DFT results

Compound & Space group & Case & Functional & Calculated E$_{gap}$ [eV] \\
\hline
Al$_{2}$Fe$_{2}$Si$_{3}$ & No. 42 & - & r²SCAN & 0.00 \\
Ba8Sb4H2O & I4/mmm & - & HSE & 1.14 \\
Zn$_{3}$WZr$_{4}$ (110) surface & No. 123 & 9.5 Å slab & HSE & 0.00 \\
MgBa$_{3}$Te$_{2}$O$_{9}$ & No. 164 & - & HSE & 0.00 \\